Computed values

When tetrarooseveltite (bismuth(III) arsenate) is calculated with MACE-MPA-0 (machine-learned potential), the cell volume (24 atoms) is 317.0 Å³.
We ran MS-B86bl on Pt2SnPb (P-6m2) and found that its cell volume V is 84.07 Å³ and its number of atoms in the cell is 4.
When NbLaSi (P4/nmm, #129) is calculated with r²SCAN, the volume of the unit cell is 140.5 Å³ and the number of atoms in the cell is 6.
We ran vdW-DF-cx on HgZnTe2 (P3m1, #156) and found that its unit cell volume is 126.1 Å³ and its number of formula units Z is 1.
We ran r²SCAN on GaMgCaBa (F-43m, #216) and found that its unit cell volume (Z = 4) is 513.8 Å³.
When KNaSeO4 (I-4, #82) is calculated with SevenNet-0 (machine-learned potential), the unit cell volume (14 atoms) is 297.6 Å³ and the volume per atom is 21.26 Å³.
We ran MACE-MPA-0+D3(BJ) (machine-learned potential) on Ag4Zn2Si2S7O (P1) and found that its unit cell volume (16 atoms) is 310.9 Å³.
We ran GGA-PBE on Li3AgI4 (Pmn21) and found that its cell volume is 546.2 Å³ and its number of formula units Z is 2.
We ran r²SCAN on CrSi2P2Br2 (Cm) and found that its cell volume V (Z = 2) is 331.2 Å³ and its volume per atom is 23.66 Å³.
When CrScF6 (Imma, #74) is calculated with r²SCAN+U, the cell volume (32 atoms) is 584.0 Å³.
When RbKBaSrI6 (R3) is calculated with r²SCAN, the conventional cell volume (hexagonal axes, 30 atoms) is 1557 Å³.
We ran r²SCAN+SOC on Sn2Ru (I4/mcm, #140) and found that its unit cell volume is 234.8 Å³ and its number of formula units Z is 4.
When Rh2Co (Pnma, #62) is calculated with r²SCAN, the cell volume V (Z = 4) is 156.5 Å³ and the volume per atom is 13.04 Å³.
We ran GGA-PBEsol on HfAl2SrO6 (R32, #155) and found that its cell volume V (hexagonal axes) is 306.4 Å³ and its number of atoms in the cell is 30.
We ran GGA-PBEsol on Ni9Nb2Ti4 (Cm, #8) and found that its cell volume (Z = 2) is 378.4 Å³.
When ordered Hf0.5Zr0.5O2 (Pc, #7) is calculated with PET-MAD-S 1.6 (machine-learned potential), the volume of the unit cell (12 atoms) is 135.1 Å³.